Computed values

Task: estimate the HSE06 result for triclinic CdC$_{12}$N$_{2}$H$_{10}$Br$_{2}$ (P-1).
Answer: calculated least direct gap 3.19 eV and calculated band gap with spin-orbit coupling 3.16 eV

Q: What does r2SCAN give for Sc2Pd5Ge3 (Cmc21)?
A: The shear modulus is 37 GPa and the Young's modulus is 101 GPa.

Q: What does r2SCAN+rVV10 with HSE06 band edges give for KNdS2 (R-3m)?
A: The p type limit above valence band is 0.60 eV and the n type limit below conduction band is -0.45 eV.

Task: estimate the r2SCAN with HSE06 band edges result for the point defect F$_\text{O}$ in tetragonal Li$_{2}$CaGeO$_{4}$ (I-42m) (in the growth environment that most promotes this defect).
Answer: formation energy with Fermi level in mid gap 0.99 eV

Q: What does r2SCAN+rVV10 with HSE06 band edges give for tetragonal copper gallium telluride (110)/rhombohedral RbTbSe$_{2}$(10-14) (remark: 4f levels left out)?
A: The valence offset (film less substrate) is 0.88 eV and the conduction offset (film less substrate) is -0.46 eV.

Task: estimate the HSE06 result for rhombohedral MgGa$_{2}$GeO$_{6}$ (R3) (lattice fixed to that of MgGa$_{2}$SnO$_{6}$).
Answer: calculated smallest direct gap 4.314 eV

Q: What does rev-vdW-DF2 give for trigonal Ti$_{2}$Pt$_{3}$S$_{5}$Se$_{5}$ (P3m1)?
A: The density of states within about 0.4 eV of the Fermi level is 0.316 states/eV per atom.

Task: estimate the r2SCAN result for orthorhombic RhCu$_{5}$ (Cmmm).
Answer: lattice constant a 3.687 Å, lattice constant b 10.65 Å, lattice constant c 3.637 Å, density 9.783 g/cm³, mean distance to the nearest neighbour 2.520 Å and shortest distance from Rh to its first shell of neighbours 2.562 Å

Q: What does r2SCAN give for monoclinic LiLa$_{2}$AsO$_{6}$ (C2/m)?
A: The mean Bader basin volume (Li) is 2.8 Å³, the mean Bader basin volume (La) is 17.2 Å³, the mean Bader basin volume (As) is 5.6 Å³ and the mean Bader basin volume (O) is 11.9 Å³.

Task: estimate the PBEsol result for tetragonal Pd$_{5}$Ag$_{2}$Se (I4mm).
Answer: density 10.95 g/cm³, lattice constant a 6.720 Å and mean distance from the Se site to its 9 nearest neighbours 2.710 Å

Task: estimate the r2SCAN+rVV10 result for monoclinic Nb$_{2}$PdTe$_{6}$ (C2/m).
Answer: elastic constant (C44) 17.2 GPa, elastic constant (C55) 12.1 GPa, elastic constant (C66) 11.7 GPa, elastic constant (C15) 5.3 GPa, elastic constant (C25) 1.2 GPa and elastic constant (C35) 5.7 GPa

Q: What does r2SCAN give for La2Rh4PdSb3 (P-4m2)?
A: The states at the Fermi level is 0.55 per eV per atom.